DFT results

We ran r²SCAN on orthorhombic Ta3Nb2B6 (Cmmm, no. 65) (remark: metallic, and in good metals electrons carry most of the heat) and found that its bulk/shear modulus ratio is 1.32, its longitudinal wave speed c_L is 7.28 km s⁻¹, its transverse speed of sound is 4.47 km s⁻¹, its average elastic wave velocity v_m is 4.93 km s⁻¹, its Debye temp. is 667 K and its minimum lattice thermal conductivity is 1.9 W m-1 K-1.

When orthorhombic Ca6Zn5Al (Cmmm, no. 65) is calculated with r²SCAN (remark: metallic, and in good metals electrons carry most of the heat), the bulk/shear modulus ratio is 1.54, the longitudinal wave speed c_L is 4.54 km s⁻¹, the transverse speed of sound is 2.68 km s⁻¹, the average elastic wave velocity v_m is 2.97 km s⁻¹, the Debye temp. is 304 K and the minimum lattice thermal conductivity is 0.65 W m-1 K-1.

When orthorhombic Sc3Zr2Ag3 (Immm, no. 71) is calculated with r²SCAN (remark: metallic, and in good metals electrons carry most of the heat), the bulk/shear modulus ratio is 3.03, the longitudinal wave speed c_L is 4.41 km s⁻¹, the transverse speed of sound is 2.11 km s⁻¹, the average elastic wave velocity v_m is 2.37 km s⁻¹, the Debye temp. is 257 K and the minimum lattice thermal conductivity is 0.63 W m-1 K-1.

When MgIn2(BO3)2 (P-1) is calculated with r²SCAN, the bulk/shear modulus ratio is 2.34, the longitudinal wave speed c_L is 5.58 km s⁻¹, the transverse speed of sound is 2.91 km s⁻¹, the average elastic wave velocity v_m is 3.26 km s⁻¹, the Debye temp. is 425 K and the minimum lattice thermal conductivity is 1.2 W m-1 K-1.

We ran r²SCAN on LaMg5Pd2 (Immm) (remark: metallic, and in good metals electrons carry most of the heat) and found that its bulk/shear modulus ratio is 2.74, its longitudinal wave speed c_L is 4.38 km s⁻¹, its transverse speed of sound is 2.17 km s⁻¹, its average elastic wave velocity v_m is 2.44 km s⁻¹, its Debye temp. is 258 K and its minimum lattice thermal conductivity is 0.62 W m-1 K-1.

We ran r²SCAN on tetragonal YMnRhGe2 (I-4m2, no. 119) (remark: metallic, and in good metals electrons carry most of the heat) and found that its bulk/shear modulus ratio is 1.85, its longitudinal wave speed c_L is 5.28 km s⁻¹, its transverse speed of sound is 2.96 km s⁻¹, its average elastic wave velocity v_m is 3.29 km s⁻¹, its Debye temp. is 378 K and its minimum lattice thermal conductivity is 0.92 W m-1 K-1.

When orthorhombic Sc5SeS4 (Immm, no. 71) is calculated with r²SCAN (remark: metallic, and in good metals electrons carry most of the heat), the bulk/shear modulus ratio is 1.81, the longitudinal wave speed c_L is 6.71 km s⁻¹, the transverse speed of sound is 3.78 km s⁻¹, the average elastic wave velocity v_m is 4.21 km s⁻¹, the Debye temp. is 476 K and the minimum lattice thermal conductivity is 1.1 W m-1 K-1.

We ran r2SCAN+U on orthorhombic Ba4Fe2PtO10 (Cmce, no. 64) and found that its bulk/shear modulus ratio is 2.35, its longitudinal wave speed c_L is 4.86 km s⁻¹, its transverse speed of sound is 2.53 km s⁻¹, its average elastic wave velocity v_m is 2.83 km s⁻¹, its Debye temp. is 345 K and its minimum lattice thermal conductivity is 0.92 W m-1 K-1.

We ran r²SCAN on tetragonal Ta3Si2 (P4/mbm, no. 127) (remark: metallic, and in good metals electrons carry most of the heat) and found that its bulk/shear modulus ratio is 1.73, its longitudinal wave speed c_L is 5.59 km s⁻¹, its transverse speed of sound is 3.19 km s⁻¹, its average elastic wave velocity v_m is 3.55 km s⁻¹, its Debye temp. is 423 K and its minimum lattice thermal conductivity is 1.1 W m-1 K-1.

We ran r2SCAN+rVV10 on triclinic C4H10BClN2O (P-1, no. 2) and found that its bulk/shear modulus ratio is 1.71, its longitudinal wave speed c_L is 3.93 km s⁻¹, its transverse speed of sound is 2.25 km s⁻¹, its average elastic wave velocity v_m is 2.50 km s⁻¹, its Debye temp. is 352 K and its minimum lattice thermal conductivity is 1.0 W m-1 K-1.

When tetragonal Ti4AlGe6Si (I-4m2, no. 119) is calculated with r²SCAN (remark: metallic, and in good metals electrons carry most of the heat), the bulk/shear modulus ratio is 1.33, the longitudinal wave speed c_L is 6.37 km s⁻¹, the transverse speed of sound is 3.90 km s⁻¹, the average elastic wave velocity v_m is 4.31 km s⁻¹, the Debye temp. is 512 K and the minimum lattice thermal conductivity is 1.3 W m-1 K-1.

When Ti4ZnSiN2 (P-6m2) is calculated with r²SCAN (remark: metallic, and in good metals electrons carry most of the heat), the bulk/shear modulus ratio is 1.60, the longitudinal wave speed c_L is 7.77 km s⁻¹, the transverse speed of sound is 4.54 km s⁻¹, the average elastic wave velocity v_m is 5.03 km s⁻¹, the Debye temp. is 643 K and the minimum lattice thermal conductivity is 1.7 W m-1 K-1.

When orthorhombic MgCu2Si (Cmcm, no. 63) is calculated with r²SCAN (remark: metallic, and in good metals electrons carry most of the heat), the bulk/shear modulus ratio is 2.73, the longitudinal wave speed c_L is 5.11 km s⁻¹, the transverse speed of sound is 2.54 km s⁻¹, the average elastic wave velocity v_m is 2.85 km s⁻¹, the Debye temp. is 349 K and the minimum lattice thermal conductivity is 0.96 W m-1 K-1.

When hexagonal PrPtSn (P-62m, no. 189) is calculated with r²SCAN (remark: metallic, and in good metals electrons carry most of the heat), the bulk/shear modulus ratio is 2.08, the longitudinal wave speed c_L is 4.04 km s⁻¹, the transverse speed of sound is 2.18 km s⁻¹, the average elastic wave velocity v_m is 2.44 km s⁻¹, the Debye temp. is 254 K and the minimum lattice thermal conductivity is 0.57 W m-1 K-1.

When orthorhombic MoRhIr4 (Cmmm, no. 65) is calculated with r²SCAN (remark: metallic, and in good metals electrons carry most of the heat), the bulk/shear modulus ratio is 1.66, the longitudinal wave speed c_L is 5.78 km s⁻¹, the transverse speed of sound is 3.34 km s⁻¹, the average elastic wave velocity v_m is 3.71 km s⁻¹, the Debye temp. is 455 K and the minimum lattice thermal conductivity is 1.2 W m-1 K-1.

Experimentally, CdTe (sphalerite, F-43m) has a Debye temperature of 164 K (0 K). Experimentally, CdTe (zincblende, F-43m) has a longitudinal speed of sound of 3.4 km/s (300 K) and a transverse speed of sound of 1.7 km/s (300 K). We ran r2SCAN+rVV10 on orthorhombic cadmium(II) telluride (Pnma, no. 62) and found that its bulk/shear modulus ratio is 1.44, its longitudinal wave speed c_L is 2.37 km s⁻¹, its transverse speed of sound is 1.42 km s⁻¹, its average elastic wave velocity v_m is 1.57 km s⁻¹, its Debye temp. is 146 K and its minimum lattice thermal conductivity is 0.28 W m-1 K-1.

We ran r²SCAN on tetragonal MgHfMoO6 (P42nm, no. 102) and found that its bulk/shear modulus ratio is 1.99, its longitudinal wave speed c_L is 6.81 km s⁻¹, its transverse speed of sound is 3.74 km s⁻¹, its average elastic wave velocity v_m is 4.16 km s⁻¹, its Debye temp. is 550 K and its minimum lattice thermal conductivity is 1.6 W m-1 K-1.

We ran r²SCAN on tetragonal LaY5Ag4 (P4/mmm, no. 123) (remark: metallic, and in good metals electrons carry most of the heat) and found that its bulk/shear modulus ratio is 2.04, its longitudinal wave speed c_L is 3.75 km s⁻¹, its transverse speed of sound is 2.04 km s⁻¹, its average elastic wave velocity v_m is 2.28 km s⁻¹, its Debye temp. is 228 K and its minimum lattice thermal conductivity is 0.49 W m-1 K-1.

When rhombohedral ZnTiW(PO4)3 (R3c, no. 161) is calculated with r2SCAN+U, the bulk/shear modulus ratio is 3.65, the longitudinal wave speed c_L is 6.60 km s⁻¹, the transverse speed of sound is 2.96 km s⁻¹, the average elastic wave velocity v_m is 3.34 km s⁻¹, the Debye temp. is 427 K and the minimum lattice thermal conductivity is 1.3 W m-1 K-1.

We ran r²SCAN on orthorhombic Sc2SbS (Pnma, no. 62) (remark: metallic, and in good metals electrons carry most of the heat) and found that its bulk/shear modulus ratio is 1.58, its longitudinal wave speed c_L is 5.77 km s⁻¹, its transverse speed of sound is 3.38 km s⁻¹, its average elastic wave velocity v_m is 3.75 km s⁻¹, its Debye temp. is 398 K and its minimum lattice thermal conductivity is 0.89 W m-1 K-1.

When orthorhombic Ca3Ag2Zn9 (Immm, no. 71) is calculated with r²SCAN (remark: metallic, and in good metals electrons carry most of the heat), the bulk/shear modulus ratio is 2.01, the longitudinal wave speed c_L is 4.27 km s⁻¹, the transverse speed of sound is 2.34 km s⁻¹, the average elastic wave velocity v_m is 2.61 km s⁻¹, the Debye temp. is 293 K and the minimum lattice thermal conductivity is 0.71 W m-1 K-1.

When orthorhombic C5H5CuN3O5 (Pnma, no. 62) is calculated with r2SCAN+rVV10, the bulk/shear modulus ratio is 3.08, the longitudinal wave speed c_L is 4.69 km s⁻¹, the transverse speed of sound is 2.23 km s⁻¹, the average elastic wave velocity v_m is 2.51 km s⁻¹, the Debye temp. is 348 K and the minimum lattice thermal conductivity is 1.1 W m-1 K-1.

When tetragonal Mn2CuAl3 (P4/mmm, no. 123) is calculated with r²SCAN (remark: metallic, and in good metals electrons carry most of the heat), the bulk/shear modulus ratio is 1.50, the longitudinal wave speed c_L is 6.33 km s⁻¹, the transverse speed of sound is 3.76 km s⁻¹, the average elastic wave velocity v_m is 4.16 km s⁻¹, the Debye temp. is 521 K and the minimum lattice thermal conductivity is 1.4 W m-1 K-1.

When Mg4InSn (P4/mmm) is calculated with r²SCAN (remark: metallic, and in good metals electrons carry most of the heat), the bulk/shear modulus ratio is 1.65, the longitudinal wave speed c_L is 4.66 km s⁻¹, the transverse speed of sound is 2.70 km s⁻¹, the average elastic wave velocity v_m is 2.99 km s⁻¹, the Debye temp. is 301 K and the minimum lattice thermal conductivity is 0.64 W m-1 K-1.